## M'-type lutetium tantalate
PET-OMAD-S (machine-learned potential) results
unit cell volume (Z = 2): 149.6 Å³
volume per atom: 12.46 Å³

## Ir-Rh-Co compound Ir5Rh4Co (P4/mmm)
DFT-r2SCAN results
remark: doubtful
conventional cell volume: 136.9 Å³
number of atoms in the cell: 10
volume per atom: 13.69 Å³

## Hf8Co4As3P (Cm)
DFT-PBEsol results
conventional cell volume: 525.3 Å³
number of formula units Z: 2

## NbGa3B2 (P-1)
DFT-r2SCAN results
unit cell volume (48 atoms): 689.8 Å³
volume per atom: 14.37 Å³

## C14H12CoF2O6 (P21/c)
r2SCAN+rVV10 results
cell volume: 675.5 Å³
number of formula units Z: 2

## Fe-Pd-Au compound FePd2Au (P4/mmm)
DFT-r2SCAN results
unit-cell volume (4 atoms): 60.20 Å³

## La3Ni2Zn7 (R-3m)
DFT-r2SCAN results
unit cell volume (hexagonal axes, 36 atoms): 667.8 Å³

## zinc scandium oxide Zn2Sc2O5 (Pca2_1)
DFT-r2SCAN results
cell volume: 827.3 Å³
number of formula units Z: 8
volume per atom: 11.49 Å³

## Y-Ga compound YGa2 (P6/mmm)
revPBE results
unit cell volume: 64.77 Å³
number of formula units Z: 1

## LaCl2I (P2_1/m)
DFT-PBEsol results
unit cell volume: 231.8 Å³
number of atoms in the cell: 8
volume per atom: 28.97 Å³

## TiCo6Al5 (Cmmm)
DFT-PBEsol results
unit cell volume: 275.3 Å³
number of formula units Z: 2

## CsMgAgSe2 (Cmme)
r2SCAN+D3(BJ) results
conventional cell volume (20 atoms): 590.2 Å³
volume per atom: 29.51 Å³

## CrGa2TeO8 (Cmmm)
TM results
cell volume: 248.3 Å³
number of formula units Z: 2

## Fe-Co-Pd-Ni compound Fe3CoPdNi (Amm2)
MACE-MPA-0 (machine-learned potential) results
unit-cell volume: 148.0 Å³
number of atoms in the cell: 12

## Ru-Ag-Cu compound Ru2AgCu3 (Amm2)
DFT-r2SCAN results
unit cell volume: 160.6 Å³
number of formula units Z: 2

## tungsten thallium arsenide W9TlAs2 (P4/mmm)
DFT-r2SCAN results
cell volume V (Z = 1): 208.7 Å³